Cs2Sn(NH2)6 (P-3, no. 147), vacancy on the N sublattice (V(N)), chemical potentials set by the host's decomposition products by r2SCAN+rVV10 with HSE06 band edges => defect formation energy at the valence band maximum (q = +1) -1.18 eV, defect formation energy at the valence band maximum (q = 0) 1.92 eV, defect formation energy at the valence band maximum (q = -1) 5.27 eV
La3GaO6 (Cmc2_1, no. 36), native O interstitial (O(i)), Δμ at the growth limit of lowest defect ΔHf by r2SCAN with HSE06 band edges (remark: further charges may be stable) => defect formation energy at the valence band maximum (q = +2) 0.31 eV, defect formation energy at the valence band maximum (q = +1) 1.10 eV, defect formation energy at the valence band maximum (q = 0) 2.04 eV, defect formation energy at the valence band maximum (q = -1) 4.48 eV, defect formation energy at the valence band maximum (q = -2) 6.77 eV